[rSCAN] CsCl-type AuZn: unit cell volume (Z = 1) = 31.34 Å³
[GFN1-xTB (tight binding)] zinc-blende SiGe (F4̄3m): unit cell volume = 185.1 Å³, number of formula units Z = 4
[PBEsol] NbTaV₂Si₄ (Pmm2): unit cell volume = 114.1 Å³, number of formula units Z = 1
[PBEsol] Au5Li4 (I4/mmm): unit cell volume = 284.7 Å³, number of formula units Z = 2
[r2SCAN] Ga₂Si₂O₇ (C2/m): unit cell volume = 228.6 Å³, number of formula units Z = 2, volume per atom = 10.39 Å³
[PBE] LiVFeSi (F4̄3m): unit cell volume (Z = 4) = 177.9 Å³
[r2SCAN] Y4Au3Ge (Amm2): unit cell volume (16 atoms) = 381.3 Å³, volume per atom = 23.83 Å³
[r2SCAN] Ag₂CoCr₂S₆ (C2/m): unit cell volume (Z = 2) = 426.8 Å³